First-principles data

compound	symmetry	system	theory	pair-breaking current density in the absence of defects [MA/cm²]
PdPtTe2	P-3m1, #164	spin-orbit: if heavy	derived from Eliashberg theory (on r2SCAN's linear response, with PBEsol's spin-orbit correction)	24